Computed values

Q: What does r2SCAN+rVV10 with HSE06 band edges give for the H_i defect in rhombohedral BiI3 [R-3, rhombohedral] (in the growth that favours it most) (remark: further charges may be stable)?
A: The formation energy with Fermi level at valence band top (charge +1) is 0.17 eV and the formation energy with Fermi level at valence band top (charge -1) is 3.88 eV.

Q: What does r2SCAN with HSE06 band edges give for the H_i defect in monoclinic ordered Mg0.125Zn0.875O [Cm, monoclinic] (in the growth that favours it most)?
A: The formation energy with Fermi level at valence band top (charge 0) is 1.95 eV and the formation energy with Fermi level at valence band top (charge -1) is 5.46 eV.

Q: What does r2SCAN+rVV10 with HSE06 band edges give for the S_i defect in orthorhombic ordered W0.5Mo0.5S2 [Amm2, orthorhombic] (in the growth that favours it most) (remark: further charges may be stable)?
A: The formation energy with Fermi level at valence band top (charge 0) is 2.92 eV.

Task: estimate the r2SCAN with HSE06 band edges result for the Zn_Sn defect in cassiterite (SnO2) (in the growth that favours it most).
Answer: formation energy with Fermi level at valence band top (charge +1) 3.72 eV, formation energy with Fermi level at valence band top (charge -1) 5.13 eV and formation energy with Fermi level at valence band top (charge -2) 6.77 eV